r2SCAN run on MnOF2(1 0 0) surface (P21/c, no. 14), top layer half a plane of O, then half a plane of O and F finished: position of filled surface states above the valence band edge = 0.29 eV, directionally averaged tensile surface stress = 0.2 N/m
r²SCAN+rVV10 run on Sr3P (Pnma) finished: V/N = 39 A^3/atom
HSE06 run on SnCs2As2Se6 (P-3, no. 147) finished: calculated smallest direct gap = 1.07 eV, calculated electronic band gap Eg with SOC included = 0.97 eV
r2SCAN run on Y3PtAg2In3 (P-62m) finished: DOS(EF) (with SOC) = 0.52 per eV per atom
PBEsol run on RuPd3Ir2Si3 (ruthenium palladium iridium silicide) (Cm, no. 8) finished: electronic DOS in a window of about ±0.4 eV centered on the Fermi energy = 0.680 states/eV per atom, E − E(Amm2 ordering) = 0.981 meV/atom
PBEsol run on Hf-Cd-Hg-Ga compound Hf3CdHg2Ga6 (C2/m, no. 12) finished: electronic DOS in a window of about ±0.4 eV centered on the Fermi energy = 0.331 states/eV per atom
PBEsol run on K2AgNbO4 (potassium silver niobium oxide) (I-4, no. 82), constrained to the K2NaNbO4 lattice finished: min. optical phonon freq. at Γ (imag. as negative) = 58.86 1/cm, orientationally averaged electronic relative permittivity εr,∞ = 3.295, isotropically averaged refractive index n(λ → ∞) = 1.815, optical birefringence (extraordinary minus ordinary) = 0.024
r2SCAN run on Ir-Cu compound Ir8Cu (I4/mmm, no. 139) finished: K0 = 342 GPa
r²SCAN with HSE06 band edges run on strontium hydroxide (Pnma, no. 62), F substitutional on O, Wyckoff 4c, x = 0.39, y = 0.25, z = 0.35 finished: transition level ε(+/−) measured from the VBM = 4.10 eV, transition level ε(+/−) measured down from the CBM = 1.82 eV
PBEsol run on Ca-Hf-Ir compound CaHf2Ir2 (Fmmm, no. 69) finished: electronic DOS in a window of about ±0.4 eV centered on the Fermi energy = 0.601 states/eV per atom
r2SCAN run on LaRhSn2 (Cmcm) finished: La 5d electron count per atom (filled states) = 2.2, barycentre of the filled part of the La 5d band referenced to the Fermi energy = -2.47 eV, La 4f electron count per atom (filled states) = 0.2, barycentre of the filled part of the La 4f band referenced to the Fermi energy = -1.79 eV, Rh 4d electron count per atom (filled states) = 8.4, barycentre of the filled part of the Rh 4d band referenced to the Fermi energy = -2.50 eV
r2SCAN run on ferroelectric sodium nitrite finished: electron effective mass along a = 2.0 mₑ, effective electron mass in the b direction = 3.7 mₑ, effective electron mass in the c direction = 6.1 mₑ
r2SCAN run on Al2Cu2SeS3 (C2, no. 5) finished: effective mass of electrons = 0.28 mₑ
HSE06 run on Sr2SnS4 (Ama2) finished: calculated smallest direct gap = 3.60 eV
r²SCAN+rVV10 shifted to the HSE06 gap run on CsAgBaBr4 (cesium silver barium bromide) (P21/m, no. 11) finished: threshold energy for direct absorption of 1 per micrometer = 4.42 eV, calculated optical absorption onset relative to Eg = 0.27 eV, threshold energy for direct absorption of 10 per micrometer = 5.45 eV, coefficient of direct absorption for 589 nm light = 0.00 per μm, ideal PCE at 0.5 μm absorber thickness (direct transitions only) = 0.0 %
r²SCAN+rVV10 run on Ba3ZrS5 (I4/mcm) finished: average net Bader charge per Ba atom = 1.49 e, average net Bader charge per Zr atom = 2.02 e, average net Bader charge per S atom = -1.30 e